Simulation summary

## trigonal radium calcium tantalum oxide Ra3CaTa2O9 [P-3m1]
DFT-r2SCAN results
magnitude of e²qQ/h at the Ta site: 348 MHz
Ta NQR frequency ν_NQR (highest line): 74.6 MHz